Simulation summary

## gallium(III) sulfide (space group Imm2), Mg<sub>Ga</sub>
r2SCAN with HSE06 band edges results
emission width at 300 K (electron capture at charge 0): 0.42 eV

## CaZr<sub>2</sub>TeO<sub>8</sub> (space group Cmmm), Sb<sub>Te</sub>
r2SCAN with HSE06 band edges results
remark: further charges may be stable
emission width at 300 K (electron capture at charge 0): 0.70 eV

## yttrium fluoride (space group P6<sub>3</sub>/m), O<sub>F</sub>
r2SCAN with HSE06 band edges results
emission width at 300 K (electron capture at charge 0): 0.82 eV

## FeSbSe (space group P2<sub>1</sub>/c), Cl<sub>Se</sub>
r2SCAN with HSE06 band edges results
emission width at 300 K (hole capture at charge 0): 0.22 eV

## Cd<sub>4</sub>ZnTe<sub>5</sub> (space group R3m), Te<sub>Zn</sub>
r2SCAN+rVV10 with HSE06 band edges results
emission width at 300 K (hole capture at charge -1): 0.42 eV

## Ba<sub>2</sub>ZnO<sub>3</sub> (space group C2/c), Cr<sub>Zn</sub>
r2SCAN with HSE06 band edges results
emission width at 300 K (hole capture at charge +1): 0.73 eV

## rutile GeO2 (space group P42/mnm), Mn on Ge's site
r2SCAN with HSE06 band edges results
emission width at 300 K (hole capture at charge -1): 0.70 eV

## BaGa<sub>2</sub>Se<sub>4</sub> (space group Cccm), Se<sub>i</sub>
r2SCAN+rVV10 with HSE06 band edges results
emission width at 300 K (electron capture at charge +2): 0.46 eV

## MgTa2O6 (space group Pbcn), Co on Mg's site
r2SCAN with HSE06 band edges results
remark: further charges may be stable
emission width at 300 K (electron capture at charge +2): 0.55 eV

## Ca<sub>3</sub>Al<sub>3</sub>NbSi<sub>2</sub>O<sub>14</sub> (space group P321), La<sub>Ca</sub>
r2SCAN with HSE06 band edges results
remark: further charges may be stable
emission width at 300 K (hole capture at charge 0): 0.73 eV

## GaPSeS3 (space group P1), F on Se's site
r2SCAN with HSE06 band edges results
emission width at 300 K (electron capture at charge 0): 0.55 eV

## wurtzite gallium nitride, Na<sub>Ga</sub>
DD-RSH-CAM results
emission width at 300 K (electron capture at charge -1): 0.50 eV